{"compound": "orthorhombic NiAgF4", "space_group": "Cmmm, orthorhombic", "method": "r²SCAN+U", "volume of the conventional unit cell (12 atoms) [Å³]": 153.6, "volume per atom [Å³]": 12.80}
{"compound": "rhombohedral AcYSe2", "space_group": "R-3m, rhombohedral", "method": "r²SCAN", "volume of the unit cell (hexagonal axes) [Å³]": 330.5, "number of formula units Z": 3}
{"compound": "rhombohedral CdCsAs3O6", "space_group": "R3, rhombohedral", "method": "MACE-MPA-0 (machine-learned potential)", "unit-cell volume (hexagonal axes, 33 atoms) [Å³]": 716.7}
{"compound": "YMnPt", "space_group": "Pnma", "method": "r²SCAN", "volume of the conventional unit cell [Å³]": 242.5, "number of formula units Z": 4}
{"compound": "K4NiSb2S8", "space_group": "P-1", "method": "HISS+SOC", "cell volume V [Å³]": 437.6, "number of atoms in the cell": 15, "volume per atom [Å³]": 29.17}
{"compound": "monoclinic WGeAs", "space_group": "C2/m, monoclinic", "method": "PBEsol", "volume of the unit cell [Å³]": 198.8, "number of atoms in the cell": 12}
{"compound": "monoclinic V2NiAg2O7", "space_group": "C2/c, monoclinic", "method": "r²SCAN+U", "unit-cell volume (48 atoms) [Å³]": 621.6, "volume per atom [Å³]": 12.95}
{"compound": "monoclinic aluminium tantalate", "space_group": "P2/c, monoclinic", "method": "PBE", "volume of the conventional unit cell [Å³]": 124.0, "number of formula units Z": 2}
{"compound": "CdAlSbSe", "space_group": "R3m", "method": "vdW-DF-cx", "cell volume V (hexagonal axes, 12 atoms) [Å³]": 350.4}
{"compound": "tetragonal InCuGeS4", "space_group": "I-4, tetragonal", "method": "r²SCAN", "cell volume V (14 atoms) [Å³]": 313.6}
{"compound": "monoclinic ZnCdS2", "space_group": "Pm, monoclinic", "method": "SevenNet-0 (machine-learned potential)", "unit cell volume [Å³]": 369.9, "number of formula units Z": 4}
{"compound": "trigonal Ge3Si", "space_group": "P3m1, trigonal", "method": "PBE", "volume of the conventional unit cell [Å³]": 182.3, "number of atoms in the cell": 8}
{"compound": "orthorhombic Al4CuTi", "space_group": "Amm2, orthorhombic", "method": "SevenNet-l3i5 (machine-learned potential)", "cell volume V [Å³]": 182.4, "number of formula units Z": 2, "volume per atom [Å³]": 15.20}
{"compound": "orthorhombic Zn3HgBeTe5", "space_group": "Imm2, orthorhombic", "method": "PBEsol", "volume of the unit cell (20 atoms) [Å³]": 559.3}
{"compound": "Cd2Al3", "space_group": "P-3m1", "method": "r²SCAN+rVV10", "unit cell volume [Å³]": 91.85, "number of atoms in the cell": 5, "volume per atom [Å³]": 18.37}
{"compound": "orthorhombic ZnHg2Se3", "space_group": "Imm2, orthorhombic", "method": "PBEsol", "remark": "doubtful: two programs disagree under PBEsol", "volume of the unit cell (Z = 2) [Å³]": 317.6}